DFT results

ScPt2Ga [P6_3/mmc]
functional: r²SCAN
conventional cell volume: 136.5 Å³
number of atoms in the cell: 8

TiO2 [Cmcm]
functional: r²SCAN
conventional cell volume: 571.2 Å³
number of atoms in the cell: 48
volume per atom: 11.90 Å³

GeSi11C12 [P3m1]
functional: HSE06+D3
conventional cell volume: 488.6 Å³
number of formula units Z: 2

Ta6Zn2AlIn3 [I4mm]
functional: HSE
conventional cell volume (24 atoms): 425.4 Å³

LiOH·H2O [C2/m]
functional: r²SCAN
conventional cell volume (24 atoms): 179.5 Å³

GeSi2O6 [C222]
functional: rigid-ion Morse (force field)
conventional cell volume: 268.0 Å³
number of formula units Z: 2

TiSnPtS6 [P-31c]
functional: rev-vdW-DF2
conventional cell volume (18 atoms): 376.5 Å³

Tl3Mg2US6 [C2/m]
functional: r²SCAN
conventional cell volume: 577.0 Å³
number of atoms in the cell: 24

alpha-hafnium
functional: optB88-vdW
conventional cell volume (2 atoms): 44.21 Å³

Sc8Ge2N2Se3S [C2/m]
functional: PET-OMAD-S (machine-learned potential)
conventional cell volume: 554.7 Å³
number of atoms in the cell: 32
volume per atom: 17.33 Å³

TiGeO4 [I-4m2]
functional: r²SCAN
conventional cell volume: 132.4 Å³
number of atoms in the cell: 12

BaSr2TiO5 [P4/ncc]
functional: r²SCAN
conventional cell volume: 571.7 Å³
number of atoms in the cell: 36